First-principles data

DFT (r2SCAN) predicts that BePtBr$_{6}$ (space group #72) has a unit cell volume of 1061 Å³ and a number of formula units Z of 4.

PET-OMat-S (machine-learned potential) predicts that Hf$_{2}$ZrTa$_{3}$Fe$_{6}$ (space group #65) has a unit cell volume (Z = 2) of 360.2 Å³.

hybrid DFT (HSE06) gives KAuO$_{2}$ (space group #63) a unit cell volume (16 atoms) of 315.7 Å³ and a volume per atom of 19.73 Å³.

DFT (PBEsol) predicts that SnSiO$_{3}$ (space group #8) has a unit cell volume of 267.3 Å³ and a number of atoms in the cell of 20.

DFT (r2SCAN) predicts that BaPbAl$_{4}$O$_{8}$ (space group #6) has a unit cell volume of 204.0 Å³, a number of atoms in the cell of 14 and a volume per atom of 14.57 Å³.

rev-vdW-DF2 predicts that beta-Ge$_{3}$N$_{4}$ (space group #176) has a unit cell volume of 179.3 Å³, a number of atoms in the cell of 14 and a volume per atom of 12.80 Å³.

DFT (r2SCAN) gives Sr2FeRhO6 (space group I4/mmm) a unit cell volume (Z = 4) of 472.8 Å³.

DFT (PBEsol) gives NaZrPO$_{5}$ (space group #15) a unit cell volume (Z = 4) of 411.2 Å³ and a volume per atom of 12.85 Å³.

r²SCAN+rVV10 predicts that PaS$_{3}$ (space group #221) has a unit cell volume of 141.2 Å³, a number of formula units Z of 1 and a volume per atom of 35.29 Å³.

vdW-DF2 predicts that C$_{6}$H$_{6}$N$_{2}$OS$_{2}$ (space group #4) has a unit cell volume of 403.9 Å³ and a number of formula units Z of 2.

PET-OMat-S (machine-learned potential) predicts that ScHf$_{2}$TaO$_{8}$ (space group #82) has a unit cell volume of 268.3 Å³ and a number of atoms in the cell of 24.

r²SCANh gives Y$_{3}$In$_{2}$Ga$_{3}$O$_{12}$ garnet a unit cell volume of 1979 Å³, a number of atoms in the cell of 160 and a volume per atom of 12.37 Å³.

DFT (r2SCAN) gives AlIn$_{5}$P$_{2}$As$_{3}$Sb (space group #1) a unit cell volume of 330.3 Å³ and a number of atoms in the cell of 12.

DFT (r2SCAN) gives orthorhombic LaInO3 (space group Pnma) a unit cell volume of 282.1 Å³, a number of atoms in the cell of 20 and a volume per atom of 14.11 Å³.

DFT (r2SCAN) gives AlSiPo (space group #166) a unit cell volume (hexagonal axes, Z = 6) of 529.6 Å³.

DFT (r2SCAN) predicts that Hg$_{2}$Cd (space group #58) has a unit cell volume of 144.6 Å³ and a number of atoms in the cell of 6.

DFT (PBEsol) gives HfScB$_{4}$ (space group #47) a unit cell volume of 58.62 Å³ and a number of atoms in the cell of 6.

MACE-MPA-0 (machine-learned potential) gives BaNbAs$_{2}$O$_{8}$ (space group #164) a unit cell volume (12 atoms) of 202.2 Å³.

DFT (r2SCAN) predicts that TaPt$_{6}$Zn (space group #123) has a unit cell volume (8 atoms) of 121.5 Å³ and a volume per atom of 15.19 Å³.

DFT (PBEsol) gives SbPSe (space group Immm) a unit cell volume (Z = 4) of 269.3 Å³ and a volume per atom of 22.44 Å³.

DFT (r2SCAN) predicts that Sc5Ga3N8 (space group Immm) has a unit cell volume of 343.7 Å³ and a number of atoms in the cell of 32.

DFT-LDA predicts that Ge$_{4}$SF$_{6}$ (space group #146) has a unit cell volume (hexagonal axes, Z = 3) of 511.2 Å³.

DFT (PBEsol) predicts that HgZrH$_{6}$ (space group #166) has a unit cell volume (hexagonal axes, 24 atoms) of 197.1 Å³ and a volume per atom of 8.212 Å³.

TPSS predicts that SrNiSi (space group #129) has a unit cell volume of 139.0 Å³, a number of formula units Z of 2 and a volume per atom of 23.17 Å³.